Simulation summary

| Crystal | Symmetry | Theory | Result |
|---|---|---|---|
| Al2CS | R3m | PBE | conventional cell volume (hexagonal axes, Z = 3) 188.7 Å³; volume per atom 15.72 Å³ |
| AgLaBaS3 | Cmcm | MACE-MPA-0 (machine-learned potential) | conventional cell volume 641.3 Å³; number of formula units Z 4 |